{"compound": "CdSnSe2", "space_group": "#156", "method": "PBEsol", "computed band gap [eV]": 0.4}
{"compound": "TlCuPuS3", "space_group": "Cmcm", "method": "r²SCAN", "field gradient Vzz (Tl) [×10²¹ V/m²]": 3.37, "field gradient's asymmetry (Tl)": 0.83, "field gradient Vzz (Cu) [×10²¹ V/m²]": -0.89, "field gradient's asymmetry (Cu)": 0.67, "quadrupole coupling size (Cu) [MHz]": 4.72, "highest NQR line (Cu) [MHz]": 2.53}
{"compound": "YMg2SbO6", "space_group": "#148", "method": "r²SCAN", "density [g/cm³]": 4.720, "mean distance to the nearest neighbour [Å]": 2.029, "lattice constant a [Å]": 5.243, "lattice constant c [Å]": 15.75, "mean distance from the Y site to its 6 nearest neighbours [Å]": 2.282}
{"compound": "Fe7Ni2", "space_group": "P-3m1", "system": "+3.6% biaxial strain in the (0001) plane", "method": "HISS", "remark": "doubtful: the cells may be in different spin or electronic states, so their differences needn't come from the stated change", "net moment [μB/atom]": 2.5}
{"compound": "Ti2Fe2O7", "space_group": "#12", "method": "r2SCAN+U", "electron mass (along b) [m_e]": 8.2, "electron mass (at 19° from the normal to the bc plane) [m_e]": 12, "electron mass (at 19° from c) [m_e]": 27}
{"compound": "ReHCl6", "space_group": "#2", "method": "r2SCAN+rVV10 shifted to the HSE06 gap", "computed onset above band gap [eV]": 0.08, "onset of direct absorption at 10 per μm [eV]": 1.41, "direct absorption at 589 nm [per μm]": 2.6, "efficiency of an ideal solar cell 0.5 μm thick by direct absorption [%]": 28.0}
{"compound": "HfTiAs2Te2", "space_group": "Imm2", "method": "r²SCAN", "elastic constant (C11) [GPa]": 158, "elastic constant (C12) [GPa]": 30.3, "elastic constant (C13) [GPa]": 64.8, "elastic constant (C22) [GPa]": 170, "elastic constant (C23) [GPa]": 42.5, "elastic constant (C33) [GPa]": 174}
{"compound": "Ni4Zr2ScSi4", "space_group": "#71", "method": "r²SCAN", "colour CIELAB (L*)": 75, "colour CIELAB (a*)": 2, "colour CIELAB (b*)": 0.00, "colour CIELAB (C*)": 2}
{"compound": "Au2MgF8", "space_group": "#14", "method": "r²SCAN", "remark": "without LO-TO splitting", "top optical phonon [cm-1]": 653}
{"compound": "GaAuZr(0001) slab", "space_group": "#187", "system": "Zr-terminated, with Au beneath", "method": "r²SCAN", "work function [eV]": 3.0}
{"compound": "BaRhZn", "space_group": "P-6m2", "method": "r²SCAN", "mean Bader charge (Ba) [e]": 1.21, "mean Bader charge (Rh) [e]": -1.08, "mean Bader charge (Zn) [e]": -0.13}
{"compound": "In4GdLa3", "space_group": "#123", "method": "PBEsol", "net moment [μB/atom]": 0.9}
{"compound": "GaZnFe4(110) slab", "space_group": "#12", "system": "slab thickness = 10.5 Å", "method": "HSE06", "remark": "doubtful: the result may have an error that comes from the set-up or the analysis", "largest spin moment on one atom [μB]": 3.065}
{"compound": "NbK3Se4", "space_group": "#217", "method": "r²SCAN", "lowest optical phonon at the zone centre (negative if imaginary) [cm⁻¹]": 55.00}
{"compound": "AuNaP", "space_group": "#12", "method": "HSE06", "computed band gap [eV]": 0.0}
{"compound": "ordered V3Sn0.75Ge0.25", "space_group": "#47", "method": "r²SCAN", "energy of formation [eV/atom]": -0.2}